DFT results

1. ordered Hf0.25Zr0.75Ru (space group R-3m, No. 166): DFT-r2SCAN absorption of a small sphere in water (400 to 700 nm) 10 μm²/μm³, absorption of a small sphere in water (700 to 1350 nm) 4.6 μm²/μm³
2. CuPd(110)–SnO2(110) interface: r²SCAN+rVV10 (remark: this method failed a lab check: a work of adhesion's change between two substrates) work of separation 1.61 J/m², work of adhesion (at most twice the metal's surface energy) 1.61 J/m², contact angle 100 degrees
3. PbInBr3 (space group P21/m, No. 11): r²SCAN+rVV10 mean phonon frequency (Pb) 61 cm-1, mean phonon frequency (In) 49 cm-1, mean phonon frequency (Br) 78 cm-1
4. Zr2PtSi2 (space group P4/mbm): DFT-PBEsol lowest optical phonon at the zone centre (negative if imaginary) 83.48 cm⁻¹, resistivity from phonons at 300 K (in the basal plane) 90.82 μΩ cm, resistivity from phonons at 300 K (along c) 89.97 μΩ cm, electron-phonon coupling constant λ 0.623, electrons' mean free path at 300 K 3.672 nm
5. Zr2GaP (space group Cmcm, No. 63): DFT-r2SCAN interband ε2 (0.5 eV) 54, interband ε2 (0.75 eV) 37, interband ε2 (1 eV) 25, interband ε2 (1.25 eV) 20, interband ε2 (1.5 eV) 17, interband ε2 (2 eV) 15
6. Sb16Te3 (10-119) (space group R-3m, No. 166), terminated by Sb16Te3 over Sb16Te3: r²SCAN+rVV10 work function 4.34 eV
7. CeZnSi (space group P-6m2, No. 187): DFT-r2SCAN plasma frequency 2.35 eV, rms Fermi velocity 2.26 ×10⁵ m/s, resistivity times mean free path 23.6 ×10⁻¹⁶ Ω m², lowest plasma frequency 2.31 eV, highest plasma frequency 2.37 eV, resistivity times mean free path along best axis 23.2 ×10⁻¹⁶ Ω m²
8. KLiTeCl6 (space group P312): r²SCAN+rVV10 energy above hull 26 meV/atom, cohesive energy 2.87 eV/atom, density 2.54 g/cm³, formation energy with spin-orbit coupling -1.424 eV/atom
9. Fr4CrS4 (space group P42/nmc, No. 137): r²SCAN+rVV10 mean Bader charge (Fr) 0.80 e, mean Bader charge (Cr) 1.38 e, mean Bader charge (S) -1.14 e
10. La3Al4Si6 (space group P-3m1, No. 164): DFT-r2SCAN interband ε2 (0.5 eV) 48, interband ε2 (0.75 eV) 28, interband ε2 (1 eV) 14, interband ε2 (1.25 eV) 12, interband ε2 (1.5 eV) 18, interband ε2 (2 eV) 14
11. Be3Zn2S3Se2 (space group R3m, No. 160): PET-OMat-S (machine-learned potential) energy of formation -0.80 eV/atom
12. Ir4N (space group Pm-3m, No. 221): revTPSS energy of formation 0.87 eV/atom
13. C15 CaPd2 (space group Fd-3m, No. 227): DFT-r2SCAN calculated band gap 0.00 eV
14. Sr2YGeSe5 (space group Cmc21, No. 36): r²SCAN+rVV10 mean Bader charge (Sr) 1.54 e, mean Bader charge (Y) 1.96 e, mean Bader charge (Ge) 0.79 e, mean Bader charge (Se) -1.16 e
15. C18H12F2O6 (space group P21/c, No. 14): DFT-HSE06 calculated band gap 4.96 eV
16. CsNdHgSe3 (space group Cmcm): r²SCAN+rVV10 rms displacement at 298 K (Hg, a) 0.144 Å, rms displacement at 298 K (Hg, b) 0.166 Å, rms displacement at 298 K (Hg, c) 0.112 Å, rms displacement at 298 K (Se, a) 0.110 Å, rms displacement at 298 K (Se, b) 0.121 Å, rms displacement at 298 K (Se, c) 0.111 Å
17. BaSc2O4 (space group C2/c): DFT-r2SCAN density 4.94 g/cm³, energy above competing phases -1 meV/atom, cohesive energy 6.65 eV/atom
18. RbZnHTe (space group P21/m, No. 11): an optimally tuned hybrid with spin-orbit coupling calculated band gap 3.51 eV
19. Y3Pd (space group Cmcm, No. 63): DFT-r2SCAN net moment 0.00 μB/atom
20. TiCoAl2 (space group R-3m, No. 166): PET-OMat-S (machine-learned potential) (remark: without LO-TO splitting) top optical phonon 332 cm-1
21. CaAlSiH (space group P3m1, No. 156), free carriers (electrons): r²SCAN+SOC (remark: The undoped crystal's own electrons and holes change the coefficient by 10 μV/K or more up to 10¹⁸ per cm³ at 600 K and up to 10¹⁹ at 900 K, and the second set's often at heavier doping and lower temperature too. Those values hang on the gap, and on giving electrons and holes the same relaxation time. r2SCAN usually makes a gap too narrow. HSE06 gives these bands a gap of 0.89 eV) Seebeck coefficient at 600 K (doping 1e+18 per cm³) -605 μV/K, Seebeck coefficient at 600 K (doping 1e+19 per cm³) -420 μV/K, Seebeck coefficient at 600 K (doping 1e+20 per cm³) -226 μV/K, Seebeck coefficient at 600 K (doping 1e+21 per cm³) -68 μV/K
22. MoMn5C3 (space group Cm, No. 8), double counting: fixed, bands: pbesol, kelvin: 600: PBEsol+DMFT at 600 K with a fixed double counting magnetic ions' share of the states at the poorer edge of the gap by DMFT, taken as 0 if there is no gap or a wide band sets it 0.00 %
23. TlHgAlCl4 (space group C2/m, No. 12): r²SCAN+rVV10 volume 33.8 Å³/atom
24. P21/c CaTiSiO5(100) on P-3m1 CaCd2Sb2(01-11), fit 2: r²SCAN+rVV10 with HSE06 band edges valence offset (film less substrate) -4.38 eV, conduction offset (film less substrate) -0.219 eV
25. ordered In0.25Ga0.375Al0.375P (space group Pm, No. 6), neutral Al vacancy (V_Al) (site 1 of 3), 32-atom host supercell: DFT-HSE06 calculated widest gap near the Fermi level 1.641 eV, calculated gap between filled and empty levels 0.000 eV
26. Hf2ZrNi4Sb4 (space group I-42m): DFT-r2SCAN gap slope with pressure 1.3 meV/GPa, calculated gap slope with log volume -0.16 eV, calculated least direct gap slope with log volume -0.50 eV, hydrostatic bulk modulus 120 GPa
27. Pa2H2Te3 (space group Immm): DFT-r2SCAN site moments (Pa) 0.72 μB
28. In2Ga3AlSb6 (space group Pmm2, No. 25): DFT-PBEsol lowest optical phonon at the zone centre (negative if imaginary) 35.46 cm⁻¹, mean lattice thermal conductivity at 300 K 10.97 W/(m K), mean lattice thermal conductivity at 300 K with a single isotope of each element 11.05 W/(m K)
29. TiSi2O6 (space group C2/c), Ti vacancy, in the growth that favours it most: r²SCAN with HSE06 band edges (remark: further charges may be stable) formation energy with Fermi level at valence band top (charge -4) 19.67 eV
30. rock-salt terbium phosphide: DFT-r2SCAN states at the Fermi level 0.082 per eV per atom
31. CoMn3N4 (space group I-42m, No. 121): r²SCAN+SOC orbital moments (spins along c, Co) 0.060 μB, orbital moments (spins along a, Co) 0.060 μB
32. Ba2Pt4Sn3Bi (space group P-4m2): DFT-r2SCAN colour CIELAB (L*) 81, colour CIELAB (a*) -2, colour CIELAB (b*) 17, colour CIELAB (C*) 17